monoclinic FeAsO3 (space group #12) by r2SCAN+U → compression modulus 19 GPa
Ir3Zn (space group P-6m2), (11-20) surface, 4.1 Å film by PBEsol → specific surface energy 2.8 J m⁻²
SrFeMoO4 (space group Pmc21) by r2SCAN+U → volume 12 Å^3/atom
Sc5Pt4Ge6 (space group Immm) by r2SCAN → CIELAB lightness 75, a* (CIELAB colour) 1, CIELAB yellow-blue coordinate b* 0.00, CIELAB chroma 1
tetragonal Ru4IrGa5 (space group #123) by r2SCAN → average interband ε₂ between 800 and 2500 nm 9.8
trigonal Pb2SrS3 (space group #164) by PBEsol → volume 26 Å^3/atom
CaHCl(001)/NdGaO3(001) by r2SCAN+rVV10 → W_sep 0.55 J m⁻², shortest interatomic distance across the interface 2.48 Å, dipole potential step across the interface 0.66 eV
orthorhombic Al2SbAs (space group #65), 1 + 1 superlattice by HSE06 → density 3.815 g/cc, ⟨d_NN⟩ 2.516 Å, cell length a 9.970 Å, cell length b 10.43 Å, c-axis lattice parameter 4.198 Å, mean interatomic distance between arsenic and its 4 nearest neighbouring atoms 2.479 Å